First-principles data

Q: What does r²SCAN+D3 give for iron pyroborate (Fe₂B₂O₅) in #2 (remark: D3 may have made this false)?
A: The unit cell volume (Z = 2) is 177.7 Å³ and the volume per atom is 9.870 Å³.

Q: What does PET-OMat-S (machine-learned potential) give for BaGe₃Te₂Se₂ in #6?
A: The cell volume (8 atoms) is 240.9 Å³.

Task: estimate the r2SCAN result for rubidium tetrafluoroborate (RbBF₄) in #216.
Answer: cell volume (Z = 4) 397.2 Å³

Task: estimate the r²SCAN+D3(BJ) result for CHN₅Te₃ in #9.
Answer: unit-cell volume 684.2 Å³ and number of formula units Z 4

Q: What does PBEsol give for β-Nb2C in P-31m?
A: The unit cell volume is 123.8 Å³, the number of atoms in the cell is 9 and the volume per atom is 13.75 Å³.

Task: estimate the r²SCAN+D3(BJ) result for ReSTe in P-6m2.
Answer: cell volume V 127.0 Å³, number of formula units Z 2 and volume per atom 21.17 Å³

Task: estimate the MACE-MPA-0+D3(BJ) (machine-learned potential) result for Bi2Sb2SeSTe4 in Cm.
Answer: unit cell volume (20 atoms) 604.9 Å³

Q: What does Stillinger-Weber (force field) give for Cd7HgS7Se in R3m?
A: The unit-cell volume (hexagonal axes) is 1211 Å³, the number of atoms in the cell is 48 and the volume per atom is 25.22 Å³.

Q: What does PET-OMAD-S (machine-learned potential) give for Li8Ge in I4/mmm?
A: The unit-cell volume (18 atoms) is 312.6 Å³ and the volume per atom is 17.37 Å³.

Task: estimate the PBEsol result for CrCo₂ in #8.
Answer: conventional cell volume (Z = 4) 123.3 Å³

Task: estimate the r²SCAN+U result for B-site ordered inverse spinel NFO in #91.
Answer: unit cell volume 291.8 Å³ and number of formula units Z 4

Q: What does LDA give for GST124 (GeSb₂Te₄) in #160?
A: The unit cell volume (hexagonal axes, 21 atoms) is 627.6 Å³.

Task: estimate the rVV10 result for AgGaP₂Se₆ in #5.
Answer: volume of the conventional unit cell 493.8 Å³, number of formula units Z 2 and volume per atom 24.69 Å³

Task: estimate the HSE06 result for Y₂MoO₆ in #121.
Answer: unit cell volume 254.6 Å³ and number of atoms in the cell 18

Task: estimate the HSE06 result for Ti₂Li in #139.
Answer: cell volume V (Z = 2) 111.6 Å³ and volume per atom 18.60 Å³

Q: What does r2SCAN give for Ba₃Fe₂PbO₉ in #164 (remark: not the ground state)?
A: The unit cell volume (15 atoms) is 199.4 Å³.

Q: What does SevenNet-l3i5 (machine-learned potential) give for Pd₆ZnBBi in #174?
A: The unit cell volume (Z = 1) is 137.4 Å³.

Q: What does r2SCAN give for Mn6GaAl in P4/mmm?
A: The cell volume (8 atoms) is 113.4 Å³.

Q: What does MACE-MPA-0 (machine-learned potential) give for Sr₂UP₂O₁₀ in #12?
A: The unit-cell volume is 441.1 Å³, the number of formula units Z is 2 and the volume per atom is 14.70 Å³.

Task: estimate the rev-vdW-DF2 result for hafnium diselenide (HfSe₂) in #194.
Answer: cell volume (Z = 2) 149.2 Å³

Q: What does SCAN give for fcc tantalum metal?
A: The unit cell volume (4 atoms) is 72.48 Å³.

Task: estimate the r²SCAN+rVV10 result for CuAu-type copper indium telluride.
Answer: unit cell volume (4 atoms) 119.6 Å³

Task: estimate the r2SCAN result for Mn₃Os in #107.
Answer: unit-cell volume 111.7 Å³, number of formula units Z 2 and volume per atom 13.96 Å³

Task: estimate the GFN1-xTB (tight binding) result for Ag₄Br₃Cl in #221.
Answer: cell volume V 195.0 Å³ and number of formula units Z 1